Simulation summary

SrP₃ (#12), negative charge carriers (e⁻) | r2SCAN + spin-orbit coupling (remark: The undoped crystal's own electrons and holes change the coefficient by 10 μV/K or more up to 10¹⁹ per cm³ at 300 K, up to 10¹⁹ at 600 K and up to 10²⁰ at 900 K, and the second set's often at heavier doping and lower temperature too. Those values, of which some even have their sign reversed, hang on the gap, and on giving electrons and holes the same relaxation time. r2SCAN can close a real gap. HSE06 gives these bands a gap of 0.31 eV) | peak τ-scaled power factor σS²/τ at 600 K under the constraint abs(S) ≥ 100 μV K⁻¹ 17 ×10¹⁰ W/(m K² s)
diaspore (AlO(OH)) (Pnma), holes | r2SCAN + spin-orbit coupling | (PF/τ)_max (300 K) 9.1 ×10¹⁰ W/(m K² s) | (PF/τ)_max (600 K) 25 ×10¹⁰ W/(m K² s) | (PF/τ)_max (900 K) 40 ×10¹⁰ W/(m K² s)
K₄OBr₂ (#139), negative charge carriers (e⁻) | HSE06 + spin-orbit coupling | (PF/τ)_max (300 K) 2.7 ×10¹⁰ W/(m K² s) | (PF/τ)_max (600 K) 7.3 ×10¹⁰ W/(m K² s) | (PF/τ)_max (900 K) 13 ×10¹⁰ W/(m K² s)
Sn₂Ti₃O₁₀ (#35), negative charge carriers (e⁻) | r2SCAN + spin-orbit coupling | (PF/τ)_max (300 K) 4.6 ×10¹⁰ W/(m K² s) | (PF/τ)_max (600 K) 11 ×10¹⁰ W/(m K² s) | (PF/τ)_max (900 K) 17 ×10¹⁰ W/(m K² s)
CuPSe (Pnma), electrons | r2SCAN + spin-orbit coupling (remark: The undoped crystal's own electrons and holes change the coefficient by 10 μV/K or more up to 10²¹ per cm³ at 300 K, up to 10²¹ at 600 K and up to 10²¹ at 900 K, and the second set's often at heavier doping and lower temperature too. Those values hang on the overlap, and on giving electrons and holes the same relaxation time. r2SCAN can close a real gap) | (PF/τ)_max (300 K) 3.5 ×10¹⁰ W/(m K² s) | (PF/τ)_max (600 K) 12 ×10¹⁰ W/(m K² s) | (PF/τ)_max (900 K) 16 ×10¹⁰ W/(m K² s)
beta-NaFeO2-type magnesium tin nitride, hole transport | HSE06 + spin-orbit coupling | (PF/τ)_max (300 K) 11 ×10¹⁰ W/(m K² s) | (PF/τ)_max (600 K) 30 ×10¹⁰ W/(m K² s) | (PF/τ)_max (900 K) 45 ×10¹⁰ W/(m K² s)
Ti₃Ag₂La₂O₁₀ (#139), negative charge carriers (e⁻) | r2SCAN + spin-orbit coupling | (PF/τ)_max (300 K) 5.2 ×10¹⁰ W/(m K² s) | (PF/τ)_max (600 K) 15 ×10¹⁰ W/(m K² s) | (PF/τ)_max (900 K) 26 ×10¹⁰ W/(m K² s)
TeSe₃O (#1), negative charge carriers (e⁻) | r2SCAN + spin-orbit coupling | (PF/τ)_max (300 K) 13 ×10¹⁰ W/(m K² s) | (PF/τ)_max (600 K) 24 ×10¹⁰ W/(m K² s) | (PF/τ)_max (900 K) 26 ×10¹⁰ W/(m K² s)
Ta₃O₆N (#8), negative charge carriers (e⁻) | HSE06 + spin-orbit coupling | (PF/τ)_max (300 K) 5.1 ×10¹⁰ W/(m K² s) | (PF/τ)_max (600 K) 10 ×10¹⁰ W/(m K² s) | (PF/τ)_max (900 K) 14 ×10¹⁰ W/(m K² s)
SnY₂F₈ (#12), hole transport | HSE06 + spin-orbit coupling | (PF/τ)_max (300 K) 8.9 ×10¹⁰ W/(m K² s) | (PF/τ)_max (600 K) 15 ×10¹⁰ W/(m K² s) | (PF/τ)_max (900 K) 19 ×10¹⁰ W/(m K² s)
CuPt-ordered GaAs₀.₅P₀.₅, hole transport | r2SCAN + spin-orbit coupling | peak τ-scaled power factor σS²/τ at room temperature under the constraint abs(S) ≥ 100 μV K⁻¹ 6.6 ×10¹⁰ W/(m K² s) | peak τ-scaled power factor σS²/τ at 600 K under the constraint abs(S) ≥ 100 μV K⁻¹ 30 ×10¹⁰ W/(m K² s)
ReO3-type tungstic oxide, negative charge carriers (e⁻) | r2SCAN + spin-orbit coupling (remark: The undoped crystal's own electrons and holes change the coefficient by 10 μV/K or more up to 10¹⁹ per cm³ at 900 K, and the second set's often at heavier doping and lower temperature too. Those values hang on the gap, and on giving electrons and holes the same relaxation time. r2SCAN usually makes a gap too narrow. HSE06 gives these bands a gap of 1.51 eV) | peak τ-scaled power factor σS²/τ at room temperature under the constraint abs(S) ≥ 100 μV K⁻¹ 18 ×10¹⁰ W/(m K² s)
InHgAsSe (#160), negative charge carriers (e⁻) | r2SCAN + spin-orbit coupling (remark: The undoped crystal's own electrons and holes change the coefficient by 10 μV/K or more up to 10¹⁸ per cm³ at 300 K, up to 10¹⁸ at 600 K and up to 10¹⁹ at 900 K, and the second set's often at heavier doping and lower temperature too. Those values hang on the gap, and on giving electrons and holes the same relaxation time. r2SCAN can close a real gap) | (PF/τ)_max (300 K) 0.70 ×10¹⁰ W/(m K² s) | (PF/τ)_max (600 K) 2.0 ×10¹⁰ W/(m K² s) | (PF/τ)_max (900 K) 4.1 ×10¹⁰ W/(m K² s)
Ba₃BN₃ (#123), negative charge carriers (e⁻) | r2SCAN + spin-orbit coupling (remark: The undoped crystal's own electrons and holes change the coefficient by 10 μV/K or more up to 10¹⁹ per cm³ at 900 K, and the second set's often at heavier doping and lower temperature too. Those values hang on the gap, and on giving electrons and holes the same relaxation time. r2SCAN usually makes a gap too narrow. HSE06 gives these bands a gap of 1.31 eV) | (PF/τ)_max (300 K) 7.3 ×10¹⁰ W/(m K² s) | (PF/τ)_max (600 K) 25 ×10¹⁰ W/(m K² s) | (PF/τ)_max (900 K) 49 ×10¹⁰ W/(m K² s)
ScCuSrSeS₂ (#63), hole transport | r2SCAN + spin-orbit coupling (remark: The undoped crystal's own electrons and holes change the coefficient by 10 μV/K or more up to 10¹⁸ per cm³ at 900 K, and the second set's often at heavier doping and lower temperature too. Those values hang on the gap, and on giving electrons and holes the same relaxation time. r2SCAN usually makes a gap too narrow. HSE06 gives these bands a gap of 1.68 eV) | (PF/τ)_max (300 K) 9.6 ×10¹⁰ W/(m K² s) | (PF/τ)_max (600 K) 26 ×10¹⁰ W/(m K² s) | (PF/τ)_max (900 K) 37 ×10¹⁰ W/(m K² s)
Ag2GeTe2Se (Cmc21), electrons | r2SCAN + spin-orbit coupling (remark: The undoped crystal's own electrons and holes change the coefficient by 10 μV/K or more up to 10¹⁹ per cm³ at 600 K and up to 10²⁰ at 900 K, and the second set's often at heavier doping and lower temperature too. Those values hang on the gap, and on giving electrons and holes the same relaxation time. r2SCAN usually makes a gap too narrow. HSE06 gives these bands a gap of 0.53 eV) | (PF/τ)_max (300 K) 7.5 ×10¹⁰ W/(m K² s) | (PF/τ)_max (600 K) 16 ×10¹⁰ W/(m K² s) | (PF/τ)_max (900 K) 21 ×10¹⁰ W/(m K² s)